DFT results

V-Ag-Zn compound V₂Ag₃Zn [P4/mmm], on the lattice of V2Pt3Zn; r2SCAN; mean nearest-neighbour (NN) spacing: 2.686 angstrom; mean bond length between the Ag site and its 12 nearest neighbours: 2.710 angstrom
Br5 Pb4 Sb1 [C2/m], on the lattice of Ba4SbBr5; HSE06; mean nearest-neighbour (NN) spacing: 2.992 angstrom; mean bond length between the Pb site and its 6 nearest neighbours: 3.313 angstrom
O10 P3 Sn2 [Cm], on the lattice of Pb2P3O10; r2SCAN; mean nearest-neighbour (NN) spacing: 1.609 angstrom; mean bond length between the Sn site and its 7 nearest neighbours: 2.533 angstrom
Fe-Ga-Al compound Fe₃GaAl [R3̄m], (101̄1) facet, 8.3 Å film; PBEsol; mean nearest-neighbour (NN) spacing: 2.384 angstrom; z_max − z_min of the slab's atomic positions: 7.274 angstrom; minimum interatomic distance: 2.299 angstrom
V-Sn compound VSn [R3̄m], on the lattice of SiSn; r2SCAN; mean nearest-neighbour (NN) spacing: 2.452 angstrom; mean bond length between the V site and its 4 nearest neighbours: 2.556 angstrom
Al2GeTe [I-42d], +0.75% shear strain between [100] and [001]; r2SCAN; mean nearest-neighbour (NN) spacing: 2.522 angstrom; shortest Al–neighbor distance in the first coordination shell: 2.448 angstrom; distance from aluminum to the furthest atom in its first coordination sphere: 2.752 angstrom
molybdenum ditelluride [P6̄m2], 2D form, 2 layers; r2SCAN+rVV10; mean nearest-neighbour (NN) spacing: 2.720 angstrom; out-of-plane distance between the outermost atoms: 10.68 angstrom; average layer-to-layer distance: 7.096 angstrom
Ca-Ni-Sn compound Ca₃Ni₂Sn₄ [C2/m], (010) facet, 4.6 Å film; r2SCAN; mean nearest-neighbour (NN) spacing: 2.631 angstrom; z_max − z_min of the slab's atomic positions: 2.951 angstrom; minimum interatomic distance: 2.444 angstrom
Mg7Se2Te5 [R3m], +1.8% shear strain between [11-20] and [0001]; HSE06; mean nearest-neighbour (NN) spacing: 2.697 angstrom; shortest Mg–neighbor distance in the first coordination shell: 2.576 angstrom; distance from magnesium to the furthest atom in its first coordination sphere: 2.795 angstrom
Co-Ni-Al compound Co₂NiAl₃ [C2/m], -4.5% biaxial strain in the (001) plane, other dimensions held; r2SCAN; mean nearest-neighbour (NN) spacing: 2.326 angstrom; shortest Co–neighbor distance in the first coordination shell: 2.332 angstrom; distance from cobalt to the furthest atom in its first coordination sphere: 2.928 angstrom
strontium platinum tin arsenide (SrPt₂SnAs) [P2₁/m], (010) facet, 4.5 Å film; r2SCAN; mean nearest-neighbour (NN) spacing: 2.636 angstrom; z_max − z_min of the slab's atomic positions: 2.599 angstrom; minimum interatomic distance: 2.480 angstrom
ordered Mo₂Sn₀.₅Ge₀.₅C [P6̄m2], on the lattice of Mo4AlGeC2; r2SCAN; mean nearest-neighbour (NN) spacing: 2.264 angstrom; mean bond length between the Sn site and its 12 nearest neighbours: 2.982 angstrom
Al4 Pb1 S1 Sb4 [R3m], on the lattice of CdAl4Sb4S; HSE06; mean nearest-neighbour (NN) spacing: 2.562 angstrom; mean bond length between the Pb site and its 4 nearest neighbours: 2.821 angstrom
GdAsO4 [I41/amd], +1.12% shear strain between [110] and [001]; PBEsol; mean nearest-neighbour (NN) spacing: 1.802 angstrom; shortest Gd–neighbor distance in the first coordination shell: 2.322 angstrom; distance from gadolinium to the furthest atom in its first coordination sphere: 2.440 angstrom
copper(I) cyanide [R3m], on the lattice of AgCN; HSE06+D3; mean nearest-neighbour (NN) spacing: 1.452 angstrom; mean bond length between the Cu site and its 2 nearest neighbours: 2.032 angstrom
Ca-Co-Zn compound Ca₂CoZn₂ [Immm], on the lattice of Ca2PdZn2; PBEsol; mean nearest-neighbour (NN) spacing: 2.707 angstrom; mean bond length between the Co site and its 4 nearest neighbours: 2.582 angstrom
Cr-Cu compound CrCu₈ [I4/mmm], (001) facet, 3.6 Å film; r2SCAN; mean nearest-neighbour (NN) spacing: 2.457 angstrom; z_max − z_min of the slab's atomic positions: 2.223 angstrom; minimum interatomic distance: 2.437 angstrom
Co-Cu-Al compound CoCuAl₅ [R3m], (112̄0) facet, 4.2 Å film; r2SCAN; mean nearest-neighbour (NN) spacing: 2.521 angstrom; z_max − z_min of the slab's atomic positions: 2.929 angstrom; minimum interatomic distance: 2.303 angstrom
As1 B3 N1 P1 [Cm], (010) facet, 4.4 Å film; r2SCAN; mean nearest-neighbour (NN) spacing: 1.667 angstrom; z_max − z_min of the slab's atomic positions: 3.696 angstrom; minimum interatomic distance: 1.409 angstrom
IGZO [R3m], -4.5% uniaxial strain along [11-20], other dimensions held; r2SCAN; mean nearest-neighbour (NN) spacing: 1.951 angstrom; shortest O–neighbor distance in the first coordination shell: 1.866 angstrom; distance from oxygen to the furthest atom in its first coordination sphere: 2.177 angstrom
Rb1 Sb1 Se1 Te1 [R3m], on the lattice of KSbSeTe; HSE06; mean nearest-neighbour (NN) spacing: 3.043 angstrom; mean bond length between the Rb site and its 6 nearest neighbours: 3.461 angstrom
Pb2CdSn2S5 [R-3m], (11-20) surface, 6.1 Å film; r2SCAN; mean nearest-neighbour (NN) spacing: 2.574 angstrom; z_max − z_min of the slab's atomic positions: 4.155 angstrom; minimum interatomic distance: 2.372 angstrom
hafnium tin platinum selenide (Hf₂SnPtSe₈) [P2/m], +2.4% uniaxial strain along [100], other dimensions held; r2SCAN+D3(BJ); mean nearest-neighbour (NN) spacing: 2.628 angstrom; shortest Se–neighbor distance in the first coordination shell: 2.545 angstrom; distance from selenium to the furthest atom in its first coordination sphere: 2.739 angstrom
silver tetracyanoborate [P4̄3m], +1.6% uniaxial strain along [001], other dimensions held; HSE06; mean nearest-neighbour (NN) spacing: 1.310 angstrom; shortest C–neighbor distance in the first coordination shell: 1.151 angstrom; distance from carbon to the furthest atom in its first coordination sphere: 1.151 angstrom